## Ti3Co4Cu (#166)
PET-OMat-S (machine-learned potential) results
E_form: -0.34 eV/atom

## CeNF (P4/nmm), at 300 K
r²SCAN results
phonon frequency below which 50% of the heat is carried for a grain size of 100 nm: 140 cm^-1
phonon frequency below which 90% of the heat is carried for a grain size of 100 nm: 409 cm^-1